First-principles data

[r²SCAN] delafossite CuGaO2 (R-3m), at 600 K: phonon frequency at which cumulative κ_lat reaches 50% of the total = 75 1/cm, phonon frequency at which cumulative κ_lat reaches 90% of the total = 256 1/cm
[r2SCAN+rVV10] Cs2CoS2 (Ibam), at 300 K: phonon frequency at which cumulative κ_lat reaches 50% of the total = 30 1/cm, phonon frequency at which cumulative κ_lat reaches 90% of the total = 120 1/cm
[r²SCAN] MgCd2S3 (Imm2), at 300 K: phonon frequency at which cumulative κ_lat reaches 50% of the total = 35 1/cm, phonon frequency at which cumulative κ_lat reaches 90% of the total = 95 1/cm
[r2SCAN+U] La2CrSbO7 (Imma), temperature: 600 K: phonon frequency at which cumulative κ_lat reaches 50% of the total = 68 1/cm, phonon frequency at which cumulative κ_lat reaches 90% of the total = 237 1/cm
[r²SCAN] durangite (NaAl(AsO4)F), temperature: 300 K: phonon frequency at which cumulative κ_lat reaches 50% of the total = 78 1/cm, phonon frequency at which cumulative κ_lat reaches 90% of the total = 337 1/cm
[r²SCAN] paramelaconite (Cu4O3), temperature: 600 K: phonon frequency at which cumulative κ_lat reaches 50% of the total = 65 1/cm, phonon frequency at which cumulative κ_lat reaches 90% of the total = 204 1/cm
[r2SCAN+rVV10] chalcopyrite MgGeSb2, temperature: 600 K: phonon frequency at which cumulative κ_lat reaches 50% of the total = 29 1/cm, phonon frequency at which cumulative κ_lat reaches 90% of the total = 70 1/cm
[r²SCAN] DyAsSe (Pnma), temperature: 300 K: phonon frequency at which cumulative κ_lat reaches 50% of the total = 77 1/cm, phonon frequency at which cumulative κ_lat reaches 90% of the total = 141 1/cm